With r2SCAN+rVV10, we obtain for La$_{3}$GeS$_{2}$ in Immm, No. 71 a volume of the conventional unit cell of 325.9 Å³ and a number of formula units Z of 2.
With PBEsol, we obtain for the magnesium lanthanum indium silicide Mg$_{2}$LaInSi in I4mm, No. 107 a unit cell volume of 233.2 Å³ and a number of atoms in the cell of 10.
With r²SCAN, we obtain for the copper iron ruthenium oxide Cu$_{12}$Fe$_{17}$RuO$_{40}$ in P-1, No. 2 a volume of the conventional unit cell (Z = 1) of 732.2 Å³.
Calculations on the yttrium magnesium iridium oxide Y$_{2}$MgIrO$_{6}$ in R3, No. 146 with r²SCAN yield a unit cell volume (hexagonal axes, 30 atoms) of 357.0 Å³.
Calculations on ordered K$_{0.5}$Li$_{0.5}$PO$_{3}$ in C2, No. 5 with r²SCAN yield a volume of the unit cell (20 atoms) of 273.8 Å³ and a volume per atom of 13.69 Å³.
Calculations on Ce$_{2}$Fe$_{2}$O$_{3}$S$_{2}$ in I4/mmm, No. 139 with MACE-MPA-0 (machine-learned potential) yield a unit-cell volume of 284.2 Å³, a number of atoms in the cell of 18 and a volume per atom of 15.79 Å³.
With r2SCAN+D3(BJ), we obtain for C$_{6}$H$_{8}$As$_{2}$ in P2$_{1}$/c, No. 14 a volume of the unit cell of 339.5 Å³ and a number of atoms in the cell of 32.
With HISS+SOC, we obtain for CaCuTeF in P4/nmm, No. 129 a unit cell volume (Z = 2) of 152.8 Å³.